r2SCAN+rVV10 run on BaMn₂Bi₂ in Pnma finished: magnetic moment per formula unit = 0.00 μB
r2SCAN run on SrBe2F6 in P2 finished: net magnetic moment = 0.00 μB per formula unit
r2SCAN+rVV10 run on YInTe₃ in Cmc2₁ finished: net magnetic moment = 0.00 μB per formula unit
r2SCAN run on SrZn2 in Imma finished: magnetic moment per formula unit = 0.00 μB
r2SCAN run on Ag8Cd15PdAl8O32 in C2 (remark: the magnetic order is undecided) finished: net magnetic moment per f.u. = 2.00 μB
r2SCAN+U run on CsMgFeF6 in Imma finished: net magnetic moment per f.u. = 0.00 μB
r2SCAN run on KCd4As3 in R-3m finished: magnetic moment = 0.00 μB/formula unit
PBE run on lithium metathioborate in I-42d finished: total spin moment = 0.00 μB/formula unit